Computed values

We ran r2SCAN on Ni3Al7 in Im-3m, no. 229 and found that its volume per atom is 14.3 Å³ per atom. When CdBeO2 in Pna21 (at 600 K) is calculated with r2SCAN, the frequency ω at which the normalized cumulative κ_L reaches 50% is 63 cm^-1 and the frequency ω at which the normalized cumulative κ_L reaches 90% is 392 cm^-1. When SrCuZn2 in R3m is calculated with r2SCAN, the ρλ along the worst axis is 28.5 ×10⁻¹⁶ Ω m². We ran r2SCAN+rVV10 on Fr2KTlCl6 in Fm-3m, no. 225 and found that its volume per atom is 33.5 Å³ per atom. When PbPtSe in P213, no. 198 is calculated with r2SCAN+rVV10, the ρ is 12.19 g/cc, the E_coh is 4.43 eV atom⁻¹ and the density of states at the Fermi energy is 0.055 per eV per atom. When ReAlSi in P4/nmm, no. 129 is calculated with HSE06, the theoretical min. direct gap is 1.64 eV, the theoretical E_g (with SOC) is 0.94 eV and the theoretical minimum direct band gap with spin-orbit coupling is 1.28 eV. When zircon-type ScVO4 in I41/amd is calculated with r2SCAN, the electron polaron level depth (E_CBM − ε_pol) is 1.03 eV, the E_ST (electron) is 0.17 eV and the electron self-trapping energy at a metal or metalloid site is 0.17 eV. We ran r2SCAN on Sc2Ni2Bi in P4/mbm, no. 127 and found that its bare conduction-electron plasma energy E_p is 4.53 eV, its lowest bare plasma energy over all polarisations is 2.98 eV, its first (lowest) plasmon energy is 14.75 eV, its total solar absorptance of an opaque surface is 40 %, its light transmittance τ_v of a 10 nm layer is 20 % and its hyperbolic bandwidth is 0.18 eV.